Computed values

Sr3Ca3Pb10 [C2, No. 5] by r²SCAN => density 7.937 g/cm^3, average nearest-neighbor distance ⟨dNN⟩ 3.282 Å, a-axis length 8.691 Å, lattice parameter b 10.75 Å, lattice constant c 10.99 Å, conventional unit cell angle β 90.68 °
ErWC2 [Pnma, No. 62] by r²SCAN => density 12.26 g/cm^3, E_compound − E_competing phases -1 meV atom⁻¹, electronic DOS g(EF) 0.28 per eV per atom
SrIr2O5 [Cmcm, No. 63] by r²SCAN => density 8.95 g/cm^3, E_compound − E_competing phases 110 meV atom⁻¹, cohesive energy of the solid 5.18 eV atom⁻¹
Zr2IrSn [Pnma, No. 62] by r²SCAN => density 9.32 g/cm^3, E_compound − E_competing phases 120 meV atom⁻¹, cohesive energy of the solid 6.13 eV atom⁻¹, electronic DOS g(EF) 0.71 per eV per atom
BeSiAsP [Cc, No. 9] by r²SCAN => density 3.34 g/cm^3, E_compound − E_competing phases 4 meV atom⁻¹, cohesive energy of the solid 4.05 eV atom⁻¹
La2TiN3 [Immm, No. 71] by r²SCAN => density 6.38 g/cm^3, E_compound − E_competing phases 112 meV atom⁻¹
Ca3AuIn3SiGe [P-6] by r²SCAN => density 6.028 g/cm^3, average nearest-neighbor distance ⟨dNN⟩ 2.896 Å, a-axis length 7.346 Å, lattice constant c 4.494 Å, average distance between Ge and its 9 nearest neighbours 3.039 Å, average distance between Si and its 9 nearest neighbours 3.027 Å
a-GeSe (atomic ratio Ge:Se = 5:95) by r2SCAN+rVV10 (remark: a learned potential made the glass) => density 4.189 g/cm^3, Young's modulus E 11.648 GPa, mean coordination number ⟨r⟩ 2.100, mean bond length 2.362 Å, energy of formation 0.050 eV atom⁻¹
W3Be4B4 [Immm] by r²SCAN => density 10.83 g/cm^3, cohesive energy of the solid 6.00 eV atom⁻¹, electronic DOS g(EF) 0.32 per eV per atom
TmMnC [P4_2/mmc, No. 131] by r²SCAN => density 8.29 g/cm^3, E_compound − E_competing phases -3 meV atom⁻¹, electronic DOS g(EF) 0.25 per eV per atom
Li5Al10Nb3V2N20 [P21] by SCAN => density 3.64 g/cm^3
Ca3V17O20 [C2/m, No. 12] by r2SCAN+U => density 5.14 g/cm^3, E_compound − E_competing phases 40 meV atom⁻¹
RbLiO [Pnma, No. 62] by optB86b-vdW => density 3.56 g/cm^3, E_compound − E_competing phases 6 meV atom⁻¹
LiTaO3 [C2/m, No. 12] by r²SCAN => density 6.54 g/cm^3; vs observed: LiTaO3 (R3c): density 7.3 g/cm³
Sc4AsTe3 [P-3m1, No. 164] by r2SCAN+rVV10 => density 5.55 g/cm^3, E_compound − E_competing phases 10 meV atom⁻¹, cohesive energy of the solid 4.86 eV atom⁻¹, electronic DOS g(EF) 0.49 per eV per atom
beta-Ba2TiO4 by r2SCAN+U => density 5.14 g/cm^3, E_compound − E_competing phases -14 meV atom⁻¹; vs observed: density 5.3 g/cm³ (pycnometric)